* SbO2F (Cc): DFT-r2SCAN isochoric specific heat at 298 K 0.438 J/(g K)
* Sr3TaAs3O (Pnma): r2SCAN+rVV10 isochoric specific heat at 298 K 0.270 J/(g K)
* barium strontium zinc fluoride BaSrZn2F8 (I-4): DFT-r2SCAN isochoric specific heat at 298 K 0.523 J/(g K)
* Ba2OTe (Cmcm): r2SCAN+rVV10 isochoric specific heat at 298 K 0.227 J/(g K)
* AgSiF5 (C2/c): DFT-r2SCAN isochoric specific heat at 298 K 0.579 J/(g K)
* AgAlTe2 (Pmn21): r2SCAN+rVV10 isochoric specific heat at 298 K 0.242 J/(g K)
* rubidium perchlorate (RbClO4) (Pnma): DFT-r2SCAN isochoric specific heat at 298 K 0.554 J/(g K)
* sodium phosphide NaP2 (C2/m): DFT-r2SCAN isochoric specific heat at 298 K 0.776 J/(g K)
* Na6Mg(SO4)4 (P21/c): DFT-r2SCAN isochoric specific heat at 298 K 0.847 J/(g K)
* HP2-silicon disulfide (P21/c): DFT-r2SCAN isochoric specific heat at 298 K 0.657 J/(g K)
* rubidium manganese sulfide Rb2MnS2 (Ibam): r2SCAN+rVV10 isochoric specific heat at 298 K 0.408 J/(g K)
* cesium tribromide (CsBr3) (Pnma): r2SCAN+rVV10 isochoric specific heat at 298 K 0.263 J/(g K)
* Sr6TeSe5 (C2/m): r2SCAN+rVV10 isochoric specific heat at 298 K 0.278 J/(g K)
* silver cadmium gallium telluride AgCd2GaTe4 (I-42m): r2SCAN+rVV10 isochoric specific heat at 298 K 0.212 J/(g K)
* arsenopyrite-type RuSbTe: DFT-r2SCAN isochoric specific heat at 298 K 0.202 J/(g K)
* Ca4HoO(BO3)3 (Cm): DFT-r2SCAN isochoric specific heat at 298 K 0.595 J/(g K)
* La15GdO24 (C2): DFT-r2SCAN isochoric specific heat at 298 K 0.329 J/(g K)
* orthorhombic cesium alanate: DFT-r2SCAN isochoric specific heat at 298 K 0.520 J/(g K)
* vacancy-ordered double perovskite Rb2PdCl6 (Fm-3m): r2SCAN+rVV10 isochoric specific heat at 298 K 0.430 J/(g K)
* normal spinel magnesium aluminate: DFT-r2SCAN isochoric specific heat at 298 K 0.805 J/(g K)
* LiYb2Cl5 (C2/c): DFT-r2SCAN isochoric specific heat at 298 K 0.357 J/(g K)
* Ag2MgMnO4 (P2/m): r2SCAN+U isochoric specific heat at 298 K 0.427 J/(g K)
* Sm2O2Se (P-3m1): DFT-r2SCAN isochoric specific heat at 298 K 0.264 J/(g K)
* vacancy-ordered double perovskite Cs2SnCl6 (Fm-3m): r2SCAN+rVV10 isochoric specific heat at 298 K 0.357 J/(g K)
* Na2BaCoV2O8 (P-3): r2SCAN+U isochoric specific heat at 298 K 0.576 J/(g K)
* Sr3SbBO3 (P63/mmc): DFT-r2SCAN isochoric specific heat at 298 K 0.355 J/(g K)
* Li6Sr3Ta2O11 (Pmma): DFT-r2SCAN isochoric specific heat at 298 K 0.502 J/(g K)
* KAgCO3 (Ibca): DFT-r2SCAN isochoric specific heat at 298 K 0.508 J/(g K)
* SrMg3(CO3)4 (R32): DFT-r2SCAN isochoric specific heat at 298 K 0.762 J/(g K)
* samarium gallium oxide Sm3GaO6 (Cmc21): DFT-r2SCAN isochoric specific heat at 298 K 0.325 J/(g K)
* rubidium palladium fluoride Rb2PdF6 (Fm-3m): DFT-r2SCAN isochoric specific heat at 298 K 0.491 J/(g K)
* CsCrCl3 (C2/c): r2SCAN+U+rVV10 isochoric specific heat at 298 K 0.407 J/(g K)